DFT results

tetragonal BaMnRuAs₂ (#119) | r2SCAN | absorption of a small sphere in water (400 to 700 nm) 17 μm²/μm³ | absorption of a small sphere in water (700 to 1350 nm) 7.2 μm²/μm³
hexagonal CaLaPd₂P₂ (#194) | r2SCAN | absorption of a small sphere in water (400 to 700 nm) 17 μm²/μm³ | absorption of a small sphere in water (700 to 1350 nm) 9.0 μm²/μm³
tetragonal ScTiGe (#139) | r2SCAN | absorption of a small sphere in water (400 to 700 nm) 15 μm²/μm³ | absorption of a small sphere in water (700 to 1350 nm) 5.5 μm²/μm³
Zr2Ni (Pnma) | r2SCAN | absorption of a small sphere in water (400 to 700 nm) 11 μm²/μm³ | absorption of a small sphere in water (700 to 1350 nm) 4.6 μm²/μm³
tetragonal Hf₂AuAl₂ (#127) | r2SCAN | absorption of a small sphere in water (400 to 700 nm) 11 μm²/μm³ | absorption of a small sphere in water (700 to 1350 nm) 4.3 μm²/μm³
Pd8Sn2Bi (C2/m) | r2SCAN | absorption of a small sphere in water (400 to 700 nm) 20 μm²/μm³ | absorption of a small sphere in water (700 to 1350 nm) 5.6 μm²/μm³
HfZr2Rh (Cmcm) | r2SCAN | absorption of a small sphere in water (400 to 700 nm) 14 μm²/μm³ | absorption of a small sphere in water (700 to 1350 nm) 3.9 μm²/μm³
tetragonal V₂Ni₉Ga (#123) | r2SCAN | absorption of a small sphere in water (400 to 700 nm) 9.5 μm²/μm³ | absorption of a small sphere in water (700 to 1350 nm) 2.1 μm²/μm³
tetragonal Hf₂NbAl (#123) | r2SCAN | absorption of a small sphere in water (400 to 700 nm) 13 μm²/μm³ | absorption of a small sphere in water (700 to 1350 nm) 4.4 μm²/μm³
rhombohedral CrIr₂Pd (#166) | r2SCAN | absorption of a small sphere in water (400 to 700 nm) 9.3 μm²/μm³ | absorption of a small sphere in water (700 to 1350 nm) 2.6 μm²/μm³
orthorhombic Nb₂NiSe₅ (#63) | r²SCAN+rVV10 | absorption of a small sphere in water (400 to 700 nm) 15 μm²/μm³ | absorption of a small sphere in water (700 to 1350 nm) 4.7 μm²/μm³
YbZn2P2 (P-3m1) | r2SCAN | absorption of a small sphere in water (400 to 700 nm) 5.1 μm²/μm³ | absorption of a small sphere in water (700 to 1350 nm) 3.5 μm²/μm³
Pd3Ag2S (P4132) | r2SCAN | absorption of a small sphere in water (400 to 700 nm) 16 μm²/μm³ | absorption of a small sphere in water (700 to 1350 nm) 6.5 μm²/μm³
rhombohedral NiPtTe₂ (#160) | r²SCAN+rVV10 | absorption of a small sphere in water (400 to 700 nm) 22 μm²/μm³ | absorption of a small sphere in water (700 to 1350 nm) 4.6 μm²/μm³
LaPt3Al2 (Cmcm) | r2SCAN | absorption of a small sphere in water (400 to 700 nm) 17 μm²/μm³ | absorption of a small sphere in water (700 to 1350 nm) 5.1 μm²/μm³
tetragonal Nb₈Ru (#139) | r2SCAN | absorption of a small sphere in water (400 to 700 nm) 11 μm²/μm³ | absorption of a small sphere in water (700 to 1350 nm) 3.7 μm²/μm³
monoclinic Nb₂VW₈ (#12) | r2SCAN | absorption of a small sphere in water (400 to 700 nm) 11 μm²/μm³ | absorption of a small sphere in water (700 to 1350 nm) 4.2 μm²/μm³
tetragonal SrRhSn (#129) | r²SCAN+rVV10 | absorption of a small sphere in water (400 to 700 nm) 20 μm²/μm³ | absorption of a small sphere in water (700 to 1350 nm) 6.4 μm²/μm³
cubic Tl₂CdMoF₆ (#225) | r²SCAN+U | absorption of a small sphere in water (400 to 700 nm) 14 μm²/μm³ | absorption of a small sphere in water (700 to 1350 nm) 22 μm²/μm³
rhombohedral MgAu₄Zn₂Al (#166) | r2SCAN | absorption of a small sphere in water (400 to 700 nm) 9.0 μm²/μm³ | absorption of a small sphere in water (700 to 1350 nm) 2.8 μm²/μm³
cubic Zr₆Pt₇Al₁₆ (#225) | r2SCAN | absorption of a small sphere in water (400 to 700 nm) 11 μm²/μm³ | absorption of a small sphere in water (700 to 1350 nm) 5.0 μm²/μm³
orthorhombic Sc₂Cu₅Al₅ (#47) | r2SCAN | absorption of a small sphere in water (400 to 700 nm) 13 μm²/μm³ | absorption of a small sphere in water (700 to 1350 nm) 6.5 μm²/μm³
orthorhombic Ti₅Sn₂P₂ (#64) | r2SCAN | absorption of a small sphere in water (400 to 700 nm) 15 μm²/μm³ | absorption of a small sphere in water (700 to 1350 nm) 5.0 μm²/μm³
orthorhombic Pt₂Zn₃ (#43) | r2SCAN | absorption of a small sphere in water (400 to 700 nm) 18 μm²/μm³ | absorption of a small sphere in water (700 to 1350 nm) 5.8 μm²/μm³
cubic SrLaAgGe (#216) | r2SCAN | absorption of a small sphere in water (400 to 700 nm) 18 μm²/μm³ | absorption of a small sphere in water (700 to 1350 nm) 5.9 μm²/μm³
tetragonal CaMnFeC₂ (#119) | r2SCAN | absorption of a small sphere in water (400 to 700 nm) 18 μm²/μm³ | absorption of a small sphere in water (700 to 1350 nm) 9.5 μm²/μm³
rhombohedral LaPtAl₄Ge₂ (#166) | r2SCAN | absorption of a small sphere in water (400 to 700 nm) 14 μm²/μm³ | absorption of a small sphere in water (700 to 1350 nm) 4.7 μm²/μm³
Hf2MnRh (P4/mmm) | r2SCAN | absorption of a small sphere in water (400 to 700 nm) 11 μm²/μm³ | absorption of a small sphere in water (700 to 1350 nm) 4.8 μm²/μm³
BaCu2Ga2 (C2/c) | r2SCAN | absorption of a small sphere in water (400 to 700 nm) 20 μm²/μm³ | absorption of a small sphere in water (700 to 1350 nm) 5.9 μm²/μm³
Ni3Zn2Al8 (Cmmm) | r2SCAN | absorption of a small sphere in water (400 to 700 nm) 13 μm²/μm³ | absorption of a small sphere in water (700 to 1350 nm) 6.5 μm²/μm³
tetragonal Ba₂Au₄GeSb₃ (#115) | r²SCAN+rVV10 | absorption of a small sphere in water (400 to 700 nm) 17 μm²/μm³ | absorption of a small sphere in water (700 to 1350 nm) 8.4 μm²/μm³
monoclinic SrPdSn (#12) | r2SCAN | absorption of a small sphere in water (400 to 700 nm) 29 μm²/μm³ | absorption of a small sphere in water (700 to 1350 nm) 5.8 μm²/μm³